Computed values

ScIrGe (Pnma) | DFT-r2SCAN | total spin moment 0.00 μB per formula unit